Task: estimate the r2SCAN shifted to the HSE06 gap+SOC result for Tl3YI6 (#5).
Answer: lowest photon energy with direct absorption coefficient α_dir ≥ 1 μm⁻¹ 3.17 eV, calculated E_onset − E_g 0.29 eV, lowest photon energy with direct absorption coefficient α_dir ≥ 10 μm⁻¹ 3.41 eV, absorption coefficient at 589 nm from direct transitions 0.00 per μm and ideal solar cell efficiency for a 0.5 μm thick absorber with direct absorption only 2.9 %

Q: What does r2SCAN shifted to the HSE06 gap give for Li4TlSbO6 (#12)?
A: The lowest photon energy with direct absorption coefficient α_dir ≥ 1 μm⁻¹ is 3.57 eV, the calculated E_onset − E_g is 0.76 eV, the lowest photon energy with direct absorption coefficient α_dir ≥ 10 μm⁻¹ is 4.28 eV, the absorption coefficient at 589 nm from direct transitions is 0.00 per μm and the ideal solar cell efficiency for a 0.5 μm thick absorber with direct absorption only is 0.9 %.

Task: estimate the r2SCAN+rVV10 shifted to the HSE06 gap result for CsNa2BS3 (Pmmn).
Answer: lowest photon energy with direct absorption coefficient α_dir ≥ 1 μm⁻¹ 4.28 eV, calculated E_onset − E_g 0.81 eV, lowest photon energy with direct absorption coefficient α_dir ≥ 10 μm⁻¹ 4.54 eV, absorption coefficient at 589 nm from direct transitions 0.00 per μm and ideal solar cell efficiency for a 0.5 μm thick absorber with direct absorption only 0.1 %

Task: estimate the r2SCAN+U shifted to the HSE06 gap result for PbVF6 (#2).
Answer: lowest photon energy with direct absorption coefficient α_dir ≥ 1 μm⁻¹ 3.14 eV, calculated E_onset − E_g 0.17 eV, lowest photon energy with direct absorption coefficient α_dir ≥ 10 μm⁻¹ 5.07 eV, absorption coefficient at 589 nm from direct transitions 0.00 per μm and ideal solar cell efficiency for a 0.5 μm thick absorber with direct absorption only 1.9 %

Q: What does r2SCAN shifted to the HSE06 gap give for K3CaCd2F9 (#164)?
A: The lowest photon energy with direct absorption coefficient α_dir ≥ 1 μm⁻¹ is 6.96 eV, the calculated E_onset − E_g is 0.76 eV, the lowest photon energy with direct absorption coefficient α_dir ≥ 10 μm⁻¹ is 7.71 eV, the absorption coefficient at 589 nm from direct transitions is 0.00 per μm and the ideal solar cell efficiency for a 0.5 μm thick absorber with direct absorption only is 0.0 %.

Q: What does r2SCAN shifted to the HSE06 gap give for Cs2SnGe3O9 (P63/m)?
A: The lowest photon energy with direct absorption coefficient α_dir ≥ 1 μm⁻¹ is 5.33 eV, the calculated E_onset − E_g is 0.63 eV, the lowest photon energy with direct absorption coefficient α_dir ≥ 10 μm⁻¹ is 5.92 eV, the absorption coefficient at 589 nm from direct transitions is 0.00 per μm and the ideal solar cell efficiency for a 0.5 μm thick absorber with direct absorption only is 0.0 %.

Task: estimate the r2SCAN+rVV10 shifted to the HSE06 gap result for RbNaB2Cl8 (#166).
Answer: lowest photon energy with direct absorption coefficient α_dir ≥ 1 μm⁻¹ 7.46 eV, calculated E_onset − E_g 0.51 eV, lowest photon energy with direct absorption coefficient α_dir ≥ 10 μm⁻¹ 7.82 eV, absorption coefficient at 589 nm from direct transitions 0.00 per μm and ideal solar cell efficiency for a 0.5 μm thick absorber with direct absorption only 0.0 %

Task: estimate the r2SCAN shifted to the HSE06 gap result for CsGaCr2O8 (C2/m).
Answer: lowest photon energy with direct absorption coefficient α_dir ≥ 1 μm⁻¹ 3.96 eV, calculated E_onset − E_g 0.18 eV, lowest photon energy with direct absorption coefficient α_dir ≥ 10 μm⁻¹ 4.04 eV, absorption coefficient at 589 nm from direct transitions 0.00 per μm and ideal solar cell efficiency for a 0.5 μm thick absorber with direct absorption only 0.0 %

Q: What does r2SCAN shifted to the HSE06 gap give for Ba3La3Ti4NbO18 (#160)?
A: The lowest photon energy with direct absorption coefficient α_dir ≥ 1 μm⁻¹ is 4.12 eV, the calculated E_onset − E_g is 0.12 eV, the lowest photon energy with direct absorption coefficient α_dir ≥ 10 μm⁻¹ is 4.58 eV, the absorption coefficient at 589 nm from direct transitions is 0.00 per μm and the ideal solar cell efficiency for a 0.5 μm thick absorber with direct absorption only is 0.0 %.

Task: estimate the r2SCAN+U shifted to the HSE06 gap result for Pb2VO(PO4)2 (#14).
Answer: lowest photon energy with direct absorption coefficient α_dir ≥ 1 μm⁻¹ 4.01 eV, calculated E_onset − E_g 0.11 eV, lowest photon energy with direct absorption coefficient α_dir ≥ 10 μm⁻¹ 6.01 eV, absorption coefficient at 589 nm from direct transitions 0.00 per μm and ideal solar cell efficiency for a 0.5 μm thick absorber with direct absorption only 0.0 %

Q: What does r2SCAN+rVV10 shifted to the HSE06 gap give for Rb2UO2S2 (C2/m)?
A: The lowest photon energy with direct absorption coefficient α_dir ≥ 1 μm⁻¹ is 2.77 eV, the calculated E_onset − E_g is 0.06 eV, the lowest photon energy with direct absorption coefficient α_dir ≥ 10 μm⁻¹ is 2.89 eV, the absorption coefficient at 589 nm from direct transitions is 0.00 per μm and the ideal solar cell efficiency for a 0.5 μm thick absorber with direct absorption only is 7.3 %.

Task: estimate the r2SCAN shifted to the HSE06 gap result for NiAs-type MgSe.
Answer: lowest photon energy with direct absorption coefficient α_dir ≥ 1 μm⁻¹ 3.43 eV, calculated E_onset − E_g 0.08 eV, lowest photon energy with direct absorption coefficient α_dir ≥ 10 μm⁻¹ 4.40 eV, absorption coefficient at 589 nm from direct transitions 0.00 per μm and ideal solar cell efficiency for a 0.5 μm thick absorber with direct absorption only 1.5 %

Q: What does r2SCAN shifted to the HSE06 gap give for MgGeWO6 (#163)?
A: The lowest photon energy with direct absorption coefficient α_dir ≥ 1 μm⁻¹ is 4.21 eV, the calculated E_onset − E_g is 0.29 eV, the lowest photon energy with direct absorption coefficient α_dir ≥ 10 μm⁻¹ is 4.41 eV, the absorption coefficient at 589 nm from direct transitions is 0.00 per μm and the ideal solar cell efficiency for a 0.5 μm thick absorber with direct absorption only is 0.0 %.

Task: estimate the r2SCAN+rVV10 shifted to the HSE06 gap result for LaBiO2Br2 (P4mm).
Answer: lowest photon energy with direct absorption coefficient α_dir ≥ 1 μm⁻¹ 3.50 eV, calculated E_onset − E_g 0.49 eV, lowest photon energy with direct absorption coefficient α_dir ≥ 10 μm⁻¹ 4.52 eV, absorption coefficient at 589 nm from direct transitions 0.00 per μm and ideal solar cell efficiency for a 0.5 μm thick absorber with direct absorption only 1.2 %

Task: estimate the r2SCAN shifted to the HSE06 gap result for CaMgSnF6 (#149).
Answer: lowest photon energy with direct absorption coefficient α_dir ≥ 1 μm⁻¹ 5.41 eV, calculated E_onset − E_g 0.07 eV, lowest photon energy with direct absorption coefficient α_dir ≥ 10 μm⁻¹ 5.79 eV, absorption coefficient at 589 nm from direct transitions 0.00 per μm and ideal solar cell efficiency for a 0.5 μm thick absorber with direct absorption only 0.0 %

Q: What does r2SCAN shifted to the HSE06 gap+SOC give for Bi(CO3)F (P-62m)?
A: The lowest photon energy with direct absorption coefficient α_dir ≥ 1 μm⁻¹ is 4.32 eV, the calculated E_onset − E_g is 0.24 eV, the lowest photon energy with direct absorption coefficient α_dir ≥ 10 μm⁻¹ is 4.64 eV, the absorption coefficient at 589 nm from direct transitions is 0.00 per μm and the ideal solar cell efficiency for a 0.5 μm thick absorber with direct absorption only is 0.0 %.

Q: What does r2SCAN+U shifted to the HSE06 gap give for ScGaCr2O6 (#146)?
A: The lowest photon energy with direct absorption coefficient α_dir ≥ 1 μm⁻¹ is 4.47 eV, the calculated E_onset − E_g is 0.14 eV, the lowest photon energy with direct absorption coefficient α_dir ≥ 10 μm⁻¹ is 4.71 eV, the absorption coefficient at 589 nm from direct transitions is 0.00 per μm and the ideal solar cell efficiency for a 0.5 μm thick absorber with direct absorption only is 0.0 %.

Task: estimate the r2SCAN+rVV10 shifted to the HSE06 gap result for C14H20Se4 (P21/c).
Answer: lowest photon energy with direct absorption coefficient α_dir ≥ 1 μm⁻¹ 4.16 eV, calculated E_onset − E_g 0.05 eV, lowest photon energy with direct absorption coefficient α_dir ≥ 10 μm⁻¹ 4.47 eV, absorption coefficient at 589 nm from direct transitions 0.00 per μm and ideal solar cell efficiency for a 0.5 μm thick absorber with direct absorption only 0.0 %

Q: What does r2SCAN shifted to the HSE06 gap give for K2TiSi6O15 (#4)?
A: The lowest photon energy with direct absorption coefficient α_dir ≥ 1 μm⁻¹ is 5.58 eV, the calculated E_onset − E_g is 0.13 eV, the lowest photon energy with direct absorption coefficient α_dir ≥ 10 μm⁻¹ is 5.96 eV, the absorption coefficient at 589 nm from direct transitions is 0.00 per μm and the ideal solar cell efficiency for a 0.5 μm thick absorber with direct absorption only is 0.0 %.

Task: estimate the r2SCAN shifted to the HSE06 gap result for Na2ZnCl2F2 (#12).
Answer: lowest photon energy with direct absorption coefficient α_dir ≥ 1 μm⁻¹ 6.54 eV, calculated E_onset − E_g 0.60 eV, lowest photon energy with direct absorption coefficient α_dir ≥ 10 μm⁻¹ 6.93 eV, absorption coefficient at 589 nm from direct transitions 0.00 per μm and ideal solar cell efficiency for a 0.5 μm thick absorber with direct absorption only 0.0 %

Task: estimate the r2SCAN+U shifted to the HSE06 gap result for SrGa3Cr9O19 (P63/mmc).
Answer: lowest photon energy with direct absorption coefficient α_dir ≥ 1 μm⁻¹ 3.94 eV, calculated E_onset − E_g 0.21 eV, lowest photon energy with direct absorption coefficient α_dir ≥ 10 μm⁻¹ 4.86 eV, absorption coefficient at 589 nm from direct transitions 0.00 per μm and ideal solar cell efficiency for a 0.5 μm thick absorber with direct absorption only 0.1 %

Task: estimate the r2SCAN shifted to the HSE06 gap result for In2O(TeO3)2 (C2/c).
Answer: lowest photon energy with direct absorption coefficient α_dir ≥ 1 μm⁻¹ 4.20 eV, calculated E_onset − E_g 0.19 eV, lowest photon energy with direct absorption coefficient α_dir ≥ 10 μm⁻¹ 4.56 eV, absorption coefficient at 589 nm from direct transitions 0.00 per μm and ideal solar cell efficiency for a 0.5 μm thick absorber with direct absorption only 0.0 %

Q: What does r2SCAN shifted to the HSE06 gap give for Li2AgCuS2 (#72)?
A: The lowest photon energy with direct absorption coefficient α_dir ≥ 1 μm⁻¹ is 3.70 eV, the calculated E_onset − E_g is 0.77 eV, the lowest photon energy with direct absorption coefficient α_dir ≥ 10 μm⁻¹ is 4.13 eV, the absorption coefficient at 589 nm from direct transitions is 0.00 per μm and the ideal solar cell efficiency for a 0.5 μm thick absorber with direct absorption only is 0.5 %.

Task: estimate the r2SCAN shifted to the HSE06 gap result for Li2IrAgH6 (#164).
Answer: lowest photon energy with direct absorption coefficient α_dir ≥ 1 μm⁻¹ 3.82 eV, calculated E_onset − E_g 0.78 eV, lowest photon energy with direct absorption coefficient α_dir ≥ 10 μm⁻¹ 4.81 eV, absorption coefficient at 589 nm from direct transitions 0.00 per μm and ideal solar cell efficiency for a 0.5 μm thick absorber with direct absorption only 0.2 %